Compound & Symmetry & Theory & Result \\
\hline
Fe$_6$O$_{12}$U & R$\bar{3}$ & r2SCAN & volume of the conventional unit cell (hexagonal axes, Z = 3) 611.0 Å³ \\
W3Hg & Pm-3n & rMS-RPBEl & volume of the conventional unit cell 131.9 Å³; number of formula units Z 2 \\
In$_6$Bi$_7$AcBa$_{14}$O$_{42}$ & R$\bar{3}$, #148 & r2SCANh & volume of the conventional unit cell (hexagonal axes) 3228 Å³; number of formula units Z 3 \\
Ba$_3$GeO & Pm$\bar{3}$m, #221 & r2SCAN+rVV10 & volume of the conventional unit cell 152.6 Å³; number of atoms in the cell 5; volume per atom 30.51 Å³ \\
stannite-type HgCu$_2$SiTe$_4$ & - & LDA & volume of the conventional unit cell 432.5 Å³; number of atoms in the cell 16 \\
defect chalcopyrite zinc gallium sulfide & - & OFR2 & volume of the conventional unit cell (14 atoms) 286.9 Å³ \\
AuCu$_3$Ba$_3$Si$_2$ & P$\bar{6}$2m, #189 & r2SCAN & volume of the conventional unit cell (Z = 1) 232.0 Å³ \\
SrLu2Se4 & Fd-3m & r2SCAN & volume of the conventional unit cell (56 atoms) 1734 Å³ \\
chlorine azide & Cmc2$_1$, #36 & rev-vdW-DF2 & volume of the conventional unit cell 269.1 Å³; number of atoms in the cell 16 \\
Nb$_2$Ta$_2$Hf & P$\bar{1}$, #2 & HISS & volume of the conventional unit cell 94.44 Å³; number of formula units Z 1 \\
Mg$_2$Ba$_3$ & P4/mmm, #123 & PET-OMAD-S (machine-learned potential) & volume of the conventional unit cell (Z = 2) 430.9 Å³; volume per atom 43.09 Å³ \\
LaAs$_3$O$_8$ & Cm, #8 & MACE-MPA-0 (machine-learned potential) & volume of the conventional unit cell 328.9 Å³; number of formula units Z 2; volume per atom 13.70 Å³ \\